## ordered RuGa<sub>0.5</sub>Al<sub>0.5</sub> [Fm-3m, No. 225]
r2SCAN meta-GGA results
interband ε2 (0.5 eV): 29
interband ε2 (0.75 eV): 9.4
interband ε2 (1 eV): 4.1
interband ε2 (1.25 eV): 2.3
interband ε2 (1.5 eV): 1.5
interband ε2 (2 eV): 2.9

## Ca<sub>2</sub>PdPt<sub>2</sub> [C2/c, No. 15]
r2SCAN meta-GGA results
interband ε2 (0.5 eV): 40
interband ε2 (0.75 eV): 29
interband ε2 (1 eV): 26
interband ε2 (1.25 eV): 19
interband ε2 (1.5 eV): 19
interband ε2 (2 eV): 17

## La2Rh3AuSb4 [P-4m2]
r2SCAN meta-GGA results
interband ε2 (3 eV): 12
interband ε2 (5 eV): 8.2

## Ca<sub>2</sub>AgAuP<sub>2</sub> [P-6m2, No. 187]
r2SCAN meta-GGA results
interband ε2 (0.5 eV): 9.6
interband ε2 (0.75 eV): 5.0
interband ε2 (1 eV): 4.3
interband ε2 (1.25 eV): 3.8
interband ε2 (1.5 eV): 3.6
interband ε2 (2 eV): 6.2

## TiCrB<sub>4</sub> [P6/mmm, No. 191]
r2SCAN meta-GGA results
interband ε2 (0.5 eV): 60
interband ε2 (0.75 eV): 45
interband ε2 (1 eV): 36
interband ε2 (1.25 eV): 28
interband ε2 (1.5 eV): 24
interband ε2 (2 eV): 21

## Ti<sub>3</sub>PdN [Pm-3m, No. 221]
r2SCAN meta-GGA results
interband ε2 (0.5 eV): 19
interband ε2 (0.75 eV): 31
interband ε2 (1 eV): 29
interband ε2 (1.25 eV): 22
interband ε2 (1.5 eV): 27
interband ε2 (2 eV): 18

## TiZn<sub>2</sub>Sn [P4/mmm, No. 123]
r2SCAN meta-GGA results
interband ε2 (3 eV): 16
interband ε2 (5 eV): 15

## Rh5CuGa4 [P4/mmm]
r2SCAN meta-GGA results
interband ε2 (0.5 eV): 39
interband ε2 (0.75 eV): 30
interband ε2 (1 eV): 25
interband ε2 (1.25 eV): 26
interband ε2 (1.5 eV): 23
interband ε2 (2 eV): 18

## CsV<sub>2</sub>TeO<sub>8</sub> [P-3, No. 147]
r2SCAN meta-GGA results
interband ε2 (0.5 eV): 0.00
interband ε2 (0.75 eV): 0.00
interband ε2 (1 eV): 0.00
interband ε2 (1.25 eV): 1.7
interband ε2 (1.5 eV): 6.6
interband ε2 (2 eV): 0.02

## Ta4Pt5Zn [P4/mmm]
r2SCAN meta-GGA results
interband ε2 (0.5 eV): 49
interband ε2 (0.75 eV): 30
interband ε2 (1 eV): 35
interband ε2 (1.25 eV): 36
interband ε2 (1.5 eV): 34
interband ε2 (2 eV): 27

## Nb<sub>3</sub>V<sub>3</sub>Ir<sub>2</sub> [R32, No. 155]
r2SCAN meta-GGA results
interband ε2 (0.5 eV): 79
interband ε2 (0.75 eV): 87
interband ε2 (1 eV): 57
interband ε2 (1.25 eV): 45
interband ε2 (1.5 eV): 49
interband ε2 (2 eV): 40

## MgRh<sub>2</sub>Bi [P4/mmm, No. 123]
r2SCAN meta-GGA results
interband ε2 (3 eV): 10
interband ε2 (5 eV): 8.1

## CaYGaGe [Amm2]
r2SCAN meta-GGA results
interband ε2 (0.5 eV): 19
interband ε2 (0.75 eV): 19
interband ε2 (1 eV): 12
interband ε2 (1.25 eV): 14
interband ε2 (1.5 eV): 16
interband ε2 (2 eV): 14

## Zn<sub>2</sub>In<sub>2</sub>Ga [P4/mbm, No. 127]
r2SCAN meta-GGA results
interband ε2 (3 eV): 4.7
interband ε2 (5 eV): 1.1

## Tl<sub>2</sub>SbSe<sub>3</sub> [C2/m, No. 12]
r²SCAN+rVV10 results
interband ε2 (0.5 eV): 5.5
interband ε2 (0.75 eV): 35
interband ε2 (1 eV): 15
interband ε2 (1.25 eV): 11
interband ε2 (1.5 eV): 11
interband ε2 (2 eV): 19

## La6CoIrSn2 [C2/m]
r2SCAN meta-GGA results
interband ε2 (3 eV): 14
interband ε2 (5 eV): 7.0